First-principles data

cubic SrF2 by SCAN -> G (polycrystalline average) 37.7 GPa, Young's modulus of a randomly oriented polycrystal 98.0 GPa, Poisson's ratio of a randomly oriented polycrystal 0.301, stiffness matrix element C11 136 GPa, stiffness matrix element C12 54.7 GPa, stiffness matrix element C13 54.7 GPa; vs experimental value: shear modulus 35 GPa (cubic, polycrystal, 293 K), Young's modulus 90 GPa (cubic, 293 K, polycrystal average from single-crystal data), Poisson's ratio 0.287 (300 K, Hill average of single-crystal elastic constants), C11 123.5 GPa (fluorite, single crystal, 300 K, ultrasonic), C12 44 GPa (single crystal)
monoclinic ordered HfGe0.5Si0.5 (space group P2_1/m, #11) by r2SCAN -> Si–Si nearest-neighbor distance 2.47 angstrom, Ge–Ge nearest-neighbor distance 2.63 angstrom, minimum hafnium–germanium bond distance d_min 2.69 angstrom, minimum hafnium–silicon bond distance d_min 2.69 angstrom
Nb3AsTe3 (space group P63/m), (0001) surface, ending in Nb3AsTe3 over Nb3AsTe3 by r2SCAN -> directionally averaged tensile surface stress -0.2 N/m
Y2ZnS (space group Cmcm) by r2SCAN -> E_f -1.34 eV/atom
Sr (10-11) (P6_3/mmc)/MgMoO4 (110) (C2/m) junction by r2SCAN+rVV10 -> shortest interfacial contact distance 2.32 angstrom, interface dipole barrier -0.850 eV
Mg2CdZn2Se5 (space group I-4m2) by HSE06 -> volume 25.5 Å³ per atom
hexagonal MoS2 (space group P6_3/mmc, #194), phosphorus dopant on a sulfur site (P_S) by r2SCAN+rVV10 with HSE06 band edges (remark: The perfect crystal gains by a distortion that a defect or a carrier set off in another calculation, so it is probably unstable at 0 K, and these numbers are for the undistorted form) -> N_unpaired (q = 0) 1, N_unpaired (q = -1) 0.00
monoclinic NaAlTi3O8 (space group Cm, #8) by HSE06 -> calculated E_gap 4.27 eV
trigonal MgCdZn4S6 (space group P3m1, #156) by RS-DDH -> calculated E_gap 3.10 eV
tetragonal Rh2NiGa (space group P4/mmm, #123) by r2SCAN -> ωp 4.34 eV, rms electron group velocity at EF 4.40 ×10⁵ m/s, λ × ρ0 12.8 ×10⁻¹⁶ Ω m², smallest intraband plasma frequency 4.10 eV, maximum plasma energy ħω_p 4.78 eV, resistivity–mean free path product along the best axis 10.3 ×10⁻¹⁶ Ω m²
tetragonal NiTaO4 (space group I4_1md, #109) by r2SCAN+U -> shear modulus G 91 GPa, Young's modulus (Y) 235 GPa
trigonal Ba6N3H2I (space group P-3m1, #164) by r2SCAN+rVV10 -> energy above hull (E_hull) 19 meV atom⁻¹, cohesive energy 3.73 eV/atom, crystallographic density Dx 5.28 g/cm³, SOC-corrected formation energy -0.907 eV/atom